First-principles data

r2SCAN run on RbS3Cl (R3m) finished: ρ = 2.327 g/cm3, mean nearest-neighbour distance = 2.487 Å, cell length a = 7.334 Å, c lattice constant = 9.977 Å, mean distance between the S site and its first-shell neighbors = 2.095 Å
PBEsol run on half-Heusler ZrNiSn (F-43m) finished: ρ = 7.978 g/cm3, mean nearest-neighbour distance = 2.628 Å, average distance d_avg from Zr to the 4 nearest atoms = 2.628 Å; vs lab value: density 7.81 g/cm³ (MgAgAs type, X-ray density, X-ray powder diffraction)
r2SCAN run on tetragonal TlInSe2 finished: ρ = 6.86 g/cm3, energy relative to competing phases = -41 meV/atom, cohesive energy per atom = 3.06 eV per atom; vs lab value: density 7.18 g/cm³ (tetragonal, single crystal, 293 K)
r²SCAN+rVV10 run on PbLu2Te4 (C2/m) finished: ρ = 7.43 g/cm3, energy relative to competing phases = 24 meV/atom, cohesive energy per atom = 4.41 eV per atom
r2SCAN run on BaSnF4 (P4/mmm) finished: ρ = 5.09 g/cm3, energy relative to competing phases = 129 meV/atom, cohesive energy per atom = 4.68 eV per atom; vs lab value: BaSnF4 (tetragonal, P4/nmm): density 5.15 g/cm³ (X-ray density)
r2SCAN run on GaSi2P (R3m) finished: ρ = 3.20 g/cm3, cohesive energy per atom = 3.87 eV per atom, density of states at the Fermi level = 0.259 per eV per atom
r2SCAN run on AgZn (Pnma) finished: ρ = 9.23 g/cm3, energy relative to competing phases = 17 meV/atom, cohesive energy per atom = 2.20 eV per atom, density of states at the Fermi level = 0.28 per eV per atom
PBE run on Cs4NiAu2O2 (I4/mmm) finished: ρ = 5.05 g/cm3, energy relative to competing phases = 13 meV/atom, cohesive energy per atom = 2.98 eV per atom
r²SCAN+rVV10 run on Sc2SnC MAX phase finished: ρ = 5.06 g/cm3, energy relative to competing phases = -45 meV/atom, cohesive energy per atom = 5.70 eV per atom, density of states at the Fermi level = 0.42 per eV per atom
r2SCAN run on Pb4AsSe3 (R-3m) finished: ρ = 8.27 g/cm3, energy relative to competing phases = 66 meV/atom, cohesive energy per atom = 3.18 eV per atom, density of states at the Fermi level = 0.45 per eV per atom
r2SCAN run on LuPaAs2 (P4/nmm) finished: ρ = 9.80 g/cm3, energy relative to competing phases = 16 meV/atom, cohesive energy per atom = 5.54 eV per atom, density of states at the Fermi level = 0.65 per eV per atom
r2SCAN run on Ti3Co2Ni4Sn3 (P-3m1) finished: ρ = 8.40 g/cm3, energy relative to competing phases = 62 meV/atom, cohesive energy per atom = 4.71 eV per atom, density of states at the Fermi level = 0.34 per eV per atom
r2SCAN run on ScRh3H4 (Pm-3m) finished: ρ = 8.80 g/cm3, energy relative to competing phases = 17 meV/atom, cohesive energy per atom = 4.09 eV per atom, density of states at the Fermi level = 0.35 per eV per atom
PBE run on Li5AlS4 (P2_1/m) finished: ρ = 1.87 g/cm3, cohesive energy per atom = 3.70 eV per atom
r²SCAN+U run on CuFeF6 (R-3) finished: ρ = 4.07 g/cm3
r²SCAN+D3 run on BeCH4Br2 (Pbcm) finished: ρ = 2.46 g/cm3, energy relative to competing phases = 1 meV/atom